DFT results

formula; symmetry; functional; remark; result
rhombohedral Mg₂O₆SbSc; R3, No. 146; r2SCAN meta-GGA; -; "conventional cell volume (hexagonal axes, 30 atoms) 329.4 Å³; volume per atom 10.98 Å³"
thortveitite-type O₇Si₂Y₂; -; r2SCAN meta-GGA; -; "conventional cell volume 286.9 Å³; number of atoms in the cell 22"
galena (PbS); Fm3̄m, No. 225; DFT (PBE); -; "conventional cell volume 217.1 Å³; number of formula units Z 4"
pyrite-type OsTe₂; -; r2SCAN+D4; -; conventional cell volume (Z = 4) 264.7 Å³
orthorhombic Al₃BP₄; Amm2, No. 38; GFN1-xTB (tight binding); -; "conventional cell volume 306.2 Å³; number of atoms in the cell 16; volume per atom 19.14 Å³"
TiAl3-type Pd₃Ta; -; CHGNet 0.3.0 (machine-learned potential); -; "conventional cell volume (Z = 2) 124.9 Å³; volume per atom 15.61 Å³"
monoclinic O₄TiW; C2/m, No. 12; CHGNet 0.3.0 (machine-learned potential); -; conventional cell volume (24 atoms) 324.0 Å³
orthorhombic Ca₅MgO₈Sn; Immm, No. 71; HSE06 hybrid DFT; -; "conventional cell volume 412.5 Å³; number of atoms in the cell 30"
Sb2Te3; P-3m1; PET-OMAD-S+D3(BJ) (machine-learned potential); -; conventional cell volume (5 atoms) 150.4 Å³
orthorhombic ordered HgSe₀.₅Te₀.₅; Pmm2, No. 25; r2SCAN meta-GGA; -; conventional cell volume (12 atoms) 389.5 Å³
monoclinic Co₅Ir₂; C2/m, No. 12; r2SCAN meta-GGA; -; "conventional cell volume 170.2 Å³; number of formula units Z 2"
MgCu2SiS2Se2; Fmm2; DFT-LDA; -; "conventional cell volume 624.2 Å³; number of formula units Z 4"
Ag4BrClI2; I4mm; MACE-MPA-0+D3(BJ) (machine-learned potential); doubtful: it relaxed to a cell whose proportions differ from the given one's by over 8%; conventional cell volume (16 atoms) 439.3 Å³
monoclinic NbTe₃; P2₁/m, No. 11; r2SCAN+rVV10; -; "conventional cell volume 218.8 Å³; number of atoms in the cell 8; volume per atom 27.35 Å³"
trigonal AsLaMnO₆; P312, No. 149; r2SCAN meta-GGA; -; "conventional cell volume (9 atoms) 110.1 Å³; volume per atom 12.23 Å³"
orthorhombic GePd₂Pt₂Si; Imma, No. 74; SOGGA; -; "conventional cell volume 359.8 Å³; number of formula units Z 4; volume per atom 14.99 Å³"
cubic Bi₁₂Br₄LaSr₁₅; Im3̄m, No. 229; DFT-LDA; -; "conventional cell volume (64 atoms) 2251 Å³; volume per atom 35.17 Å³"
cubic Fe₃Sn; Fm3̄m, No. 225; CHGNet 0.3.0 (machine-learned potential); -; "conventional cell volume 218.9 Å³; number of formula units Z 4"
tetragonal OPRuY; P4/nmm, No. 129; SevenNet-0 (machine-learned potential); -; "conventional cell volume 125.9 Å³; number of atoms in the cell 8"
orthorhombic CS₂; Pbcn, No. 60; HSE06+D3; -; conventional cell volume (12 atoms) 363.8 Å³
Eu2NiCuAl4; Pm; SevenNet-l3i5 (machine-learned potential); -; "conventional cell volume 159.2 Å³; number of formula units Z 1"
monoclinic ordered In₁.₇₅Ga₀.₂₅Se₅; Cm, No. 8; r2SCAN+rVV10; -; "conventional cell volume 1533 Å³; number of atoms in the cell 56; volume per atom 27.37 Å³"
rhombohedral CaRhSrZn; R3m, No. 160; r2SCAN+rVV10; -; "conventional cell volume (hexagonal axes) 355.7 Å³; number of formula units Z 3"
Al2B3As2P3; Cm; DFT (PBEsol); -; conventional cell volume (Z = 2) 310.9 Å³
orthorhombic IrPSr₂; Amm2, No. 38; r2SCAN+rVV10; -; "conventional cell volume 206.1 Å³; number of formula units Z 2"
Nb2N; R-3m; SOGGA; -; "conventional cell volume (hexagonal axes) 119.3 Å³; number of formula units Z 3"
monoclinic Br₈CsTl₂; C2/m, No. 12; r2SCAN+rVV10; -; conventional cell volume (Z = 2) 816.0 Å³
AgInSn2; P-3m1; DFT (PBEsol); -; conventional cell volume (Z = 1) 101.1 Å³
trigonal Cu₂KNaSe₂; P3̄m1, No. 164; DFT (PBEsol); -; conventional cell volume (6 atoms) 129.4 Å³
orthorhombic Ge₂Pt₃; Pnma, No. 62; r2SCAN meta-GGA; -; "conventional cell volume (Z = 8) 644.4 Å³; volume per atom 16.11 Å³"
orthorhombic Be₅O₄Te; C222₁, No. 20; r2SCAN meta-GGA; -; "conventional cell volume 428.4 Å³; number of formula units Z 4"
tetragonal HoO₆OsSr₂; I4/m, No. 87; r2SCAN meta-GGA; -; conventional cell volume (Z = 2) 274.2 Å³